Simulation summary

Task: estimate the HSE06 result for triclinic CoMn₂NbO₆ (P1, No. 1).
Answer: cell volume (10 atoms) 110.5 Å³ and volume per atom 11.05 Å³

Task: estimate the PET-OMAD-S (machine-learned potential) result for cubic MgPtCuIn (F4̄3m, No. 216).
Answer: unit-cell volume 256.1 Å³ and number of formula units Z 4